{"compound": "Pd2 Sn4 Y3", "space_group": "C2/m, No. 12", "method": "r²SCAN", "interband ε2 (0.5 eV)": 33, "interband ε2 (0.75 eV)": 29, "interband ε2 (1 eV)": 25, "interband ε2 (1.25 eV)": 23, "interband ε2 (1.5 eV)": 20, "interband ε2 (2 eV)": 16}
{"compound": "Cd1 Zr2", "space_group": "I4/mmm, No. 139", "method": "r²SCAN", "interband ε2 (0.5 eV)": 56, "interband ε2 (0.75 eV)": 49, "interband ε2 (1 eV)": 34, "interband ε2 (1.25 eV)": 32, "interband ε2 (1.5 eV)": 29, "interband ε2 (2 eV)": 21}
{"compound": "Ga1 Rh5 Zn4", "space_group": "P4/mmm, No. 123", "method": "r²SCAN", "interband ε2 (3 eV)": 12, "interband ε2 (5 eV)": 4.4}
{"compound": "C1 In2 N1 Ti4", "space_group": "P-3m1, No. 164", "method": "r²SCAN", "interband ε2 (3 eV)": 13, "interband ε2 (5 eV)": 12}
{"compound": "Ca1 Ga6 Sc2", "space_group": "P6/mmm, No. 191", "method": "r²SCAN", "interband ε2 (3 eV)": 16, "interband ε2 (5 eV)": 8.2}
{"compound": "CaLa2Pt4Ge3", "space_group": "P-4m2", "method": "r²SCAN", "interband ε2 (3 eV)": 9.9, "interband ε2 (5 eV)": 8.1}
{"compound": "NiZnSi", "space_group": "Pnma", "method": "r²SCAN", "interband ε2 (0.5 eV)": 40, "interband ε2 (0.75 eV)": 63, "interband ε2 (1 eV)": 47, "interband ε2 (1.25 eV)": 32, "interband ε2 (1.5 eV)": 24, "interband ε2 (2 eV)": 22}
{"compound": "ScRh6Si4", "space_group": "P-6m2", "method": "r²SCAN", "interband ε2 (0.5 eV)": 38, "interband ε2 (0.75 eV)": 38, "interband ε2 (1 eV)": 32, "interband ε2 (1.25 eV)": 30, "interband ε2 (1.5 eV)": 29, "interband ε2 (2 eV)": 20}
{"compound": "SrAu3Al4", "space_group": "P4/mmm", "method": "r²SCAN", "interband ε2 (0.5 eV)": 45, "interband ε2 (0.75 eV)": 49, "interband ε2 (1 eV)": 27, "interband ε2 (1.25 eV)": 20, "interband ε2 (1.5 eV)": 18, "interband ε2 (2 eV)": 8.5}
{"compound": "Er5 Sb3", "space_group": "Pnma, No. 62", "method": "r²SCAN+rVV10", "interband ε2 (3 eV)": 12, "interband ε2 (5 eV)": 10}
{"compound": "Ca1 Pt4 Sn2", "space_group": "P4₂/mnm, No. 136", "method": "r²SCAN", "interband ε2 (3 eV)": 11, "interband ε2 (5 eV)": 6.8}
{"compound": "Nb2CoNi3", "space_group": "P63/mmc", "method": "r²SCAN", "interband ε2 (3 eV)": 19, "interband ε2 (5 eV)": 8.3}
{"compound": "Cu3 Ir2 La3", "space_group": "Cmcm, No. 63", "method": "r²SCAN", "interband ε2 (0.5 eV)": 79, "interband ε2 (0.75 eV)": 44, "interband ε2 (1 eV)": 32, "interband ε2 (1.25 eV)": 27, "interband ε2 (1.5 eV)": 23, "interband ε2 (2 eV)": 21}
{"compound": "Li6 Mg1 Pb2", "space_group": "P-3m1, No. 164", "method": "r²SCAN", "interband ε2 (0.5 eV)": 21, "interband ε2 (0.75 eV)": 6.2, "interband ε2 (1 eV)": 11, "interband ε2 (1.25 eV)": 40, "interband ε2 (1.5 eV)": 21, "interband ε2 (2 eV)": 20}
{"compound": "In1 Nb1 Pd4", "space_group": "C2/m, No. 12", "method": "r²SCAN", "interband ε2 (3 eV)": 20, "interband ε2 (5 eV)": 6.7}
{"compound": "In2 Pt2 Zn3", "space_group": "P6₃/mmc, No. 194", "method": "r²SCAN", "interband ε2 (3 eV)": 9.5, "interband ε2 (5 eV)": 5.2}
{"compound": "Ba4 Nb14 O23", "space_group": "Cmmm, No. 65", "method": "r²SCAN", "interband ε2 (3 eV)": 6.9, "interband ε2 (5 eV)": 7.1}
{"compound": "Ag4 Al2 Mg1", "space_group": "R-3m, No. 166", "method": "r²SCAN", "interband ε2 (0.5 eV)": 51, "interband ε2 (0.75 eV)": 48, "interband ε2 (1 eV)": 45, "interband ε2 (1.25 eV)": 28, "interband ε2 (1.5 eV)": 20, "interband ε2 (2 eV)": 16}
{"compound": "Fe1 Ir1 Ru1 V1", "space_group": "Pmmm, No. 47", "method": "r²SCAN", "interband ε2 (0.5 eV)": 80, "interband ε2 (0.75 eV)": 58, "interband ε2 (1 eV)": 54, "interband ε2 (1.25 eV)": 53, "interband ε2 (1.5 eV)": 51, "interband ε2 (2 eV)": 41}
{"compound": "Ga9 La3 Mg2", "space_group": "Immm, No. 71", "method": "r²SCAN", "interband ε2 (0.5 eV)": 98, "interband ε2 (0.75 eV)": 56, "interband ε2 (1 eV)": 43, "interband ε2 (1.25 eV)": 38, "interband ε2 (1.5 eV)": 33, "interband ε2 (2 eV)": 28}
{"compound": "Hf1 In1 Sc6", "space_group": "P4/mmm, No. 123", "method": "r²SCAN", "interband ε2 (3 eV)": 12, "interband ε2 (5 eV)": 6.6}
{"compound": "Cr2 Ge1 Ni9", "space_group": "P4/mmm, No. 123", "method": "r²SCAN", "interband ε2 (0.5 eV)": 109, "interband ε2 (0.75 eV)": 56, "interband ε2 (1 eV)": 49, "interband ε2 (1.25 eV)": 44, "interband ε2 (1.5 eV)": 43, "interband ε2 (2 eV)": 29}
{"compound": "Ge4 Ru1 Zn1", "space_group": "I4/mcm, No. 140", "method": "r²SCAN", "interband ε2 (0.5 eV)": 14, "interband ε2 (0.75 eV)": 17, "interband ε2 (1 eV)": 17, "interband ε2 (1.25 eV)": 22, "interband ε2 (1.5 eV)": 34, "interband ε2 (2 eV)": 29}
{"compound": "As2 Mg1 Pt7", "space_group": "I4/mmm, No. 139", "method": "r²SCAN", "interband ε2 (0.5 eV)": 44, "interband ε2 (0.75 eV)": 41, "interband ε2 (1 eV)": 41, "interband ε2 (1.25 eV)": 28, "interband ε2 (1.5 eV)": 29, "interband ε2 (2 eV)": 24}